{"formula": "BeLi2SnTe4", "sg": "I-4", "case": "gap: HSE06, wavelength: 248, period: 100, width: 30, height: 180", "xc": "r²SCAN+rVV10 with the gap of HSE06, with independent particles", "thin-film refractive index (n) at λ = 248 nm": 2.78, "imaginary part of the film's refractive index at 248 nm": 1.58}